BLYP run on Cu2Ni7 [P-62m, No. 189] (remark: another spin order may be lower) finished: total magnetic moment = 3.62 μB per formula unit
HSE06+D3 run on As2Se2S [P21, No. 4] finished: total spin moment = 0.00 μB/formula unit
r2SCAN run on Ni3Sb [I4/mmm] finished: magnetic moment = 0.02 μB/formula unit
r2SCAN run on Ni4CrLi3O8 [C2/m, No. 12] finished: net magnetic moment = 9.01 μB per formula unit
r2SCAN run on ZrMgCu2O4 [Pbcm, No. 57] finished: total spin moment per formula unit = 0.00 μB
r2SCAN run on SrNiH3 [Pm-3m] finished: total magnetic moment = 0.00 μB per formula unit
r2SCAN run on Fe4Y3Si4 [I-43m, No. 217] finished: total magnetization = 0.00 μB per formula unit
r2SCAN run on Co13Ir2 [P-1] finished: magnetic moment per formula unit = 26.26 μB
PBEsol run on Ta4AlC3 [P63/mmc] finished: total spin moment = 0.00 μB per formula unit
HSE06+D3 run on Bi2Si3S9 [P63/m, No. 176] finished: magnetic moment = 0.00 μB per formula unit
r2SCAN+D3 run on delta-titanium hydride finished: total magnetic moment = 0.21 μB per formula unit
r2SCAN+D4 run on 1T-hafnium disulfide finished: magnetic moment = 0.00 μB per formula unit
r2SCAN run on chromium diboride [Pbam, No. 55] finished: total magnetic moment per formula unit = 0.00 μB
PBE+U run on Mn4NiO5 [Amm2] (remark: another spin order may be lower) finished: net magnetic moment = 2.99 μB per formula unit
r2SCAN+rVV10 run on K5Se3 [I4/m, No. 87] finished: net magnetic moment = 0.00 μB per formula unit
r2SCAN+U run on potassium hexafluoromanganate(IV) [Fm-3m, No. 225] (remark: the magnetic order is undecided) finished: net magnetic moment = 0.00 μB per formula unit